DFT results

Cl₆InLiTl (P312, No. 149) by r2SCAN+rVV10 → volume of the conventional unit cell (9 atoms) 221.3 Å³
LiGa (Fd-3m) by PET-OMat-S (machine-learned potential) → volume of the conventional unit cell (16 atoms) 241.5 Å³, volume per atom 15.10 Å³
CMoTi (P3m1, No. 156) by MACE-MPA-0 (machine-learned potential) → volume of the conventional unit cell 36.95 Å³, number of formula units Z 1
Co8P8Te5Se3 (P1) by r2SCAN+rVV10 → volume of the conventional unit cell 382.6 Å³, number of atoms in the cell 24